DFT results

DFT (r2SCAN) gives Sr3Ag2In (P4/mmm, #123) an interband imaginary permittivity ε″ at 0.5 eV of 47, an interband imaginary permittivity ε″ at 0.75 eV of 33, an interband imaginary permittivity ε″ at 1 eV of 17, an interband imaginary permittivity ε″ at 1.25 eV of 15, an interband imaginary permittivity ε″ at 1.5 eV of 8.1 and an interband imaginary permittivity ε″ at 2 eV of 9.3.
DFT (r2SCAN) gives YbIr (Pm-3m, #221) an interband imaginary permittivity ε″ at 0.5 eV of 109, an interband imaginary permittivity ε″ at 0.75 eV of 52, an interband imaginary permittivity ε″ at 1 eV of 29, an interband imaginary permittivity ε″ at 1.25 eV of 17, an interband imaginary permittivity ε″ at 1.5 eV of 15 and an interband imaginary permittivity ε″ at 2 eV of 11.
DFT (r2SCAN) gives Ti6CN (C2/m) an interband imaginary permittivity ε″ at 3 eV of 13 and an interband imaginary permittivity ε″ at 5 eV of 8.1.
DFT (r2SCAN) predicts that LaPd6B (R-3m) has an interband imaginary permittivity ε″ at 0.5 eV of 34, an interband imaginary permittivity ε″ at 0.75 eV of 22, an interband imaginary permittivity ε″ at 1 eV of 22, an interband imaginary permittivity ε″ at 1.25 eV of 32, an interband imaginary permittivity ε″ at 1.5 eV of 28 and an interband imaginary permittivity ε″ at 2 eV of 16.
DFT (r2SCAN) gives Ag15AuIn4 (P4/mmm) an interband imaginary permittivity ε″ at 3 eV of 4.4 and an interband imaginary permittivity ε″ at 5 eV of 3.4.
DFT (r2SCAN) predicts that CaScAg6 (C2/m, #12) has an interband imaginary permittivity ε″ at 3 eV of 8.3 and an interband imaginary permittivity ε″ at 5 eV of 5.7.
DFT (r2SCAN) gives YScSe2 (R-3m, #166) an interband imaginary permittivity ε″ at 0.5 eV of 13, an interband imaginary permittivity ε″ at 0.75 eV of 4.9, an interband imaginary permittivity ε″ at 1 eV of 3.3, an interband imaginary permittivity ε″ at 1.25 eV of 2.8, an interband imaginary permittivity ε″ at 1.5 eV of 2.5 and an interband imaginary permittivity ε″ at 2 eV of 2.2.
DFT (r2SCAN) predicts that ScRhSb (Pnma, #62) has an interband imaginary permittivity ε″ at 3 eV of 13 and an interband imaginary permittivity ε″ at 5 eV of 8.1.
DFT (r2SCAN) predicts that CrNiAl2 (P4/mmm) has an interband imaginary permittivity ε″ at 0.5 eV of 32, an interband imaginary permittivity ε″ at 0.75 eV of 31, an interband imaginary permittivity ε″ at 1 eV of 20, an interband imaginary permittivity ε″ at 1.25 eV of 15, an interband imaginary permittivity ε″ at 1.5 eV of 19 and an interband imaginary permittivity ε″ at 2 eV of 22.
DFT (r2SCAN) gives Y8SiAs4S3 (R-3m, #166) an interband imaginary permittivity ε″ at 3 eV of 8.3 and an interband imaginary permittivity ε″ at 5 eV of 8.2.
DFT (r2SCAN) predicts that Li2RhAl (F-43m, #216) has an interband imaginary permittivity ε″ at 3 eV of 7.2 and an interband imaginary permittivity ε″ at 5 eV of 2.1.
DFT (r2SCAN) predicts that LaCuZn (P-62m, #189) has an interband imaginary permittivity ε″ at 0.5 eV of 120, an interband imaginary permittivity ε″ at 0.75 eV of 63, an interband imaginary permittivity ε″ at 1 eV of 40, an interband imaginary permittivity ε″ at 1.25 eV of 29, an interband imaginary permittivity ε″ at 1.5 eV of 20 and an interband imaginary permittivity ε″ at 2 eV of 20.